{"compound": "Nb3 Pb1 S6", "space_group": "P6₃/mcm", "system": "hole carriers", "method": "HSE06+SOC", "maximum S²σ/τ at room temperature [×10¹⁰ W/(m K² s)]": 1.5, "maximum S²σ/τ at 600 K [×10¹⁰ W/(m K² s)]": 6.1, "maximum S²σ/τ at 900 K [×10¹⁰ W/(m K² s)]": 13}
{"compound": "Al1 In1 S3", "space_group": "C2/m", "method": "HISS+SOC", "calculated bandgap [eV]": 2.98}
{"compound": "Sr4BiAsO", "space_group": "I4mm", "method": "r²SCAN+rVV10", "shear modulus G [GPa]": 30.4, "Young's modulus E [GPa]": 74.3, "lateral contraction ratio ν": 0.22, "density [g/cm³]": 5.23, "bulk modulus [GPa]": 44.4, "universal anisotropic index": 0.07}
{"compound": "C26H22N2O10S2", "space_group": "P-1", "method": "r²SCAN+SOC", "spin-splitting energy ΔE (VB) [meV]": 0.00, "VB spin-splitting coefficient α [eV Å]": 0.00, "conduction-band spin splitting [meV]": 0.00, "spin-splitting strength α in the conduction band [eV Å]": 0.00}
{"compound": "MoAu7", "space_group": "P-6m2", "method": "DFT (PBEsol)", "density [g/cm³]": 18.20, "average nearest-neighbor distance ⟨dNN⟩ [Å]": 2.821, "lattice constant a [Å]": 5.755, "lattice constant c [Å]": 4.690, "average distance from the Au site to its 12 nearest neighbors [Å]": 2.878}
{"compound": "In2 O7 Ti2", "space_group": "C2/m", "system": "N_O defect, site 4i at 0.43 0 0.73", "method": "r²SCAN with HSE06 band edges", "luminescence band width at room temperature for capture of an electron by the defect with charge 0 [eV]": 0.69}
{"compound": "Co1 Cu2 In1 Se4", "space_group": "I4̄2m", "method": "r2SCAN meta-GGA", "magnetic moment [μ_B/atom]": 0.28}
{"compound": "Mg1 Pd5 Sc2", "space_group": "Pbam", "method": "r2SCAN meta-GGA", "formation energy [eV per atom]": -0.88}
{"compound": "Fe1 Ti1", "space_group": "Pm3̄m", "method": "r²SCAN-L", "local spin moment on Ti [μB]": 0.00, "local spin moment on Fe [μB]": 0.00}
{"compound": "Cd2 Ge1 La1 Sn1", "space_group": "I4mm", "method": "AM05", "density of states within about 0.2 eV of the Fermi energy [states/eV per atom]": 0.341}
{"compound": "La2Au3Si", "space_group": "Pmm2", "method": "DFT (PBEsol)", "polycrystalline longitudinal elastic wave velocity vl [km s⁻¹]": 3.410, "transverse wave speed cT in a polycrystalline solid [km s⁻¹]": 1.623, "Debye temperature derived from elastic moduli [K]": 191.5}
{"compound": "C₁₀H₁₂BrNO₃S", "space_group": "P2₁", "method": "r²SCAN+rVV10", "magnitude of the S quadrupole coupling constant [MHz]": 4.74, "highest pure quadrupole resonance frequency of sulfur [MHz]": 2.39, "Vzz at the Br nucleus [×10²¹ V/m²]": 75.1, "asymmetry parameter of the electric field gradient at Br": 0.11, "magnitude of the Br quadrupole coupling constant [MHz]": 561, "highest pure quadrupole resonance frequency of bromine [MHz]": 281}
{"compound": "La6CoTe2", "space_group": "P-62m", "method": "r²SCAN+rVV10", "free-carrier plasma frequency [eV]": 1.52, "Fermi-surface rms average of vF [×10⁵ m/s]": 1.90, "ρ0λ product [×10⁻¹⁶ Ω m²]": 45.0, "lowest plasma frequency ωp [eV]": 1.13, "ωp,max [eV]": 2.09, "product of resistivity and electron mean free path along the most favourable axis [×10⁻¹⁶ Ω m²]": 26.4}
{"compound": "Cd1 In2 Po4", "space_group": "I4̄", "method": "r²SCAN+rVV10 shifted to the HSE06 gap", "ordinary index no at 589 nm (E ⊥ c)": 4.63, "index of refraction for c-polarized light (589 nm)": 4.56}
{"compound": "Cl1 Fr1 O4", "space_group": "Pnma", "method": "r2SCAN meta-GGA", "occupation n_3p per Cl atom": 1.4, "Cl 3p-band center vs. VBM (occupied states) [eV]": -7.02, "occupation n_2p per O atom": 4.7, "O 2p-band center vs. VBM (occupied states) [eV]": -2.48}
{"compound": "SrRu4Ge6", "space_group": "I-42m", "method": "r2SCAN meta-GGA", "free-carrier plasma frequency [eV]": 0.94, "Fermi-surface rms average of vF [×10⁵ m/s]": 1.59, "ρ0λ product [×10⁻¹⁶ Ω m²]": 96.7, "lowest plasma frequency ωp [eV]": 0.86, "ωp,max [eV]": 1.09, "product of resistivity and electron mean free path along the most favourable axis [×10⁻¹⁶ Ω m²]": 75.2}
{"compound": "monoclinic MnPS₃(001) on top of orthorhombic MgSiN₂(120)", "method": "r²SCAN+rVV10", "work of separation per unit area [J/m^2]": 0.788, "shortest interatomic distance across the interface [Å]": 1.62, "interface dipole barrier [eV]": 0.695}
{"compound": "Al3 Pt4 Sc1", "space_group": "R3̄m", "method": "HSE12s", "calculated bandgap [eV]": 0.00}
{"compound": "RbKH2S2O6", "space_group": "P1", "system": "-3% uniaxial strain along [001]", "method": "HSE06 hybrid DFT", "V/N [A^3/atom]": 14.8}
{"compound": "P1 Pd1 Sr1", "space_group": "P6₃/mmc", "method": "r2SCAN meta-GGA", "density [g/cm³]": 5.66, "formation energy with respect to competing phases [meV per atom]": -51, "cohesive energy of the solid [eV per atom]": 4.21, "electronic DOS g(EF) [per eV per atom]": 0.46}
{"compound": "Cs1 Dy1 I6 Sn1", "space_group": "P312", "method": "r²SCAN+rVV10", "me* [mₑ]": 2.20}
{"compound": "Pr1 Se1 Te2", "space_group": "Cmcm", "method": "r²SCAN+rVV10", "occupation n_5d per Pr atom": 1.9, "occupation n_5s per Te atom": 1.9, "mean energy of the filled tellurium 5s states measured from the Fermi level [eV]": -11.44, "occupation n_5p per Te atom": 4.1, "mean energy of the filled tellurium 5p states measured from the Fermi level [eV]": -3.16, "occupation n_4p per Se atom": 4.7}
{"compound": "Au1 Ga1 La6", "space_group": "I4/mmm", "method": "r2SCAN meta-GGA", "free-carrier plasma frequency [eV]": 3.06, "Fermi-surface rms average of vF [×10⁵ m/s]": 3.36, "ρ0λ product [×10⁻¹⁶ Ω m²]": 18.8, "lowest plasma frequency ωp [eV]": 2.75, "ωp,max [eV]": 3.21, "product of resistivity and electron mean free path along the most favourable axis [×10⁻¹⁶ Ω m²]": 16.7}
{"compound": "Cr2 O8 Tc1 U1", "space_group": "Cmmm", "method": "r²SCAN+U", "E_hull [meV per atom]": 68, "density [g/cm³]": 7.02}
{"compound": "hexagonal zinc indium sulfide", "space_group": "P3̄m1", "method": "r²SCAN+rVV10 shifted to the HSE06 gap", "calculated blueshift of the absorption onset from the bandgap [eV]": 0.22, "absorption threshold for vertical transitions at α = 10 μm⁻¹ [eV]": 3.18, "direct absorption coefficient at 589 nm [per μm]": 1.3, "ideal solar cell efficiency η (thickness L = 0.5 μm, direct absorption) [%]": 21.5}
{"compound": "BaAg2IrF8", "space_group": "P2/m", "method": "HSE06 hybrid DFT", "highest spin moment of any atom [μB]": 0.801}
{"compound": "Al2 Ca1 Si2", "space_group": "P3̄m1", "method": "r2SCAN meta-GGA", "maximum ρλ over the transport axes [×10⁻¹⁶ Ω m²]": 210}
{"compound": "Fd-3m PrPt2(100) on Pm-3m SrMnO3(100)", "method": "r²SCAN+rVV10", "remark": "this method failed a lab check: work of separation", "work of separation per unit area [J/m^2]": 4.07}
{"compound": "Cu2 F1 O4 P1", "space_group": "C2/c", "method": "HSE06 hybrid DFT", "max abs(m) in Cu atomic spheres [μB]": 0.80}
{"compound": "In(IO3)2(OH)·H2O", "space_group": "P-1", "method": "r²SCAN+rVV10", "E_hull [meV per atom]": 6, "cohesive energy of the solid [eV per atom]": 3.39, "density [g/cm³]": 4.76, "DFT+SOC formation energy [eV per atom]": -0.858}
{"compound": "Ag5 F2 O4 V1", "space_group": "Amm2", "method": "r²SCAN+SOC", "remark": "The undoped crystal's own electrons and holes change the coefficient by 10 μV/K or more up to 10¹⁹ per cm³ at 900 K, and the second set's often at heavier doping and lower temperature too. Those values hang on the gap, and on giving electrons and holes the same relaxation time. r2SCAN usually makes a gap too narrow. HSE06 gives these bands a gap of 1.97 eV", "Seebeck tensor component Saa at 600 K without doping [μV K⁻¹]": -103, "Seebeck tensor component Saa at 900 K without doping [μV K⁻¹]": -95, "Seebeck coefficient Sb of the undoped material at 600 K [μV K⁻¹]": -867, "Seebeck coefficient Sb of the undoped material at 900 K [μV K⁻¹]": -612, "intrinsic Scc(600 K) [μV K⁻¹]": -3, "intrinsic Scc(900 K) [μV K⁻¹]": -97}
{"compound": "Co1 Fe1 Ni1 Ti1", "space_group": "Pmmm", "method": "r2SCAN meta-GGA", "occupation n_3d per Ni atom": 8.8, "mean energy of the filled nickel 3d states measured from the Fermi level [eV]": -2.33}